Ca2 Ce1 O4 (space group Pbam) | r²SCAN | computed least direct gap 2.53 eV
Ba1 Mg4 Si1 Sn2 (space group P4/mmm) | PET-MAD-S 1.6 (machine-learned potential) | shear modulus (Hill average) 33.90 GPa | Young's modulus (Hill average) 81.09 GPa | elastic constant C11 94.02 GPa | elastic constant C12 17.53 GPa | elastic constant C13 23.98 GPa | elastic constant C33 81.54 GPa